Simulation summary

Task: estimate the r2SCAN result for rhombohedral Ba2MgRe2N6 (R-3m, rhombohedral).
Answer: conduction-band effective mass 0.98 mₑ

Q: What does r2SCAN give for cubic CaLaMg2 (Fm-3m, cubic) (remark: metallic, and in good metals electrons carry most of the heat)?
A: The electronic thermal conductivity from the Wiedemann–Franz law at 300 K is 18 W/m·K, the Pugh ratio (K/G) is 1.61, the speed of sound (longitudinal) is 4.33 km/s, the shear-wave speed cs is 2.52 km/s, the Debye velocity is 2.80 km/s, the Debye temperature θD is 264 K and the minimum lattice thermal conductivity κ_min is 0.52 W/m·K.

Q: What does optB88-vdW give for Cu3Au-type TiIr3 ((111) plane strained biaxially by -1%)?
A: The mean density of states in a window of roughly ±0.2 eV centred on EF is 0.669 states/eV per atom and the mean carrier speed at the Fermi energy is 4.936 10⁵ m/s.

Q: What does r2SCAN give for the (20-21) surface of GdAgGe (P-62m)?
A: The surface energy σ is 1.2 J/m2.

Task: estimate the r²SCAN+rVV10 result for monoclinic KLiScBr5 (C2/c, monoclinic).
Answer: electron occupation of the 3p subshell per potassium atom 6.0, mean energy of the filled potassium 3p states measured from the valence band edge -11.80 eV, electron occupation of the 3d subshell per scandium atom 1.5, electron occupation of the 4p subshell per bromine atom 5.6 and mean energy of the filled bromine 4p states measured from the valence band edge -1.25 eV

Task: estimate the HSE06+D3 result for an atomically thin sheet of monoclinic Sb6S3Se2Te4 (Cm, monoclinic) (1L).
Answer: cleaving energy 0.2 J/m2

Task: estimate the r²SCAN+DMFT at 600 K with a fixed double counting result for CoBe4Al (F-43m) (double counting: fixed, bands: r2scan, kelvin: 600).
Answer: magnetic-ion share of the DMFT DOS at the gap edge where that share is smaller (0 if gapless or if a wide band sets the gap) 0.00 %

Task: estimate the PBEsol result for rhombohedral Sn3SbO4F3 (R3, rhombohedral).
Answer: mean atomic volume 18 Å³ per atom

Q: What does r2SCAN give for ScZrAg (C2/m)?
A: The Sc 3d contribution to N(EF) in states per eV per Sc atom is 0.67, the Zr 4d contribution to N(EF) in states per eV per Zr atom is 0.62 and the Ag 4d contribution to N(EF) in states per eV per Ag atom is 0.029.

Task: estimate the r2SCAN result for the (111) surface of MnCo2Al4 (P4/mmm).
Answer: E_vac − EF 4.2 eV

Q: What does r2SCAN give for Sr2GaSnS5 (Cmc21)?
A: The Bader partial charge averaged over Sr sites is 1.55 e, the Bader partial charge averaged over Ga sites is 1.28 e, the Bader partial charge averaged over Sn sites is 1.33 e and the Bader partial charge averaged over S sites is -1.14 e.

Task: estimate the r2SCAN result for cubic In3AlSb4 (P-43m, cubic).
Answer: dimensionless Fröhlich hole–LO-phonon coupling strength 0.14 and Frohlich parameter (electron) 0.044

Q: What does r2SCAN give for cubic Fe3CuO (Pm-3m, cubic) (remark: without LO-TO splitting)?
A: The ω_max(Γ) is 655 cm^-1.

Q: What does r2SCAN give for rhombohedral Ca3PtZn8 (R-3m, rhombohedral)?
A: The bulk resistivity times mean free path along the axis where the product is largest is 15.1 ×10⁻¹⁶ Ω m².

Task: estimate the LDA result for rhombohedral CaFeBi2O6 (R3, rhombohedral).
Answer: largest single-site spin moment (m_max) 1.568 μ_B

Task: estimate the r²SCAN+rVV10 result for orthorhombic BaTi3Bi4 (Fmmm, orthorhombic).
Answer: colour parameter L* 74, colour parameter a* 3, color parameter b* 6 and metric chroma C*ab 6